compound & space group & functional & result \\
\hline
NaCl-type gallium mononitride & - & PET-OMat-S (machine-learned potential) & cell volume 78.15 Å³; number of formula units Z 4 \\
LiAlO2 & C2/c & HSE & unit cell volume (Z = 8) 249.0 Å³ \\
Bi₃AuO₆ & P2/m, #10 & r²SCAN & unit cell volume (10 atoms) 154.8 Å³ \\
GeS (germanium(II) sulfide) & P3m1, #156 & rev-vdW-DF2 & cell volume V 46.76 Å³; number of atoms in the cell 2 \\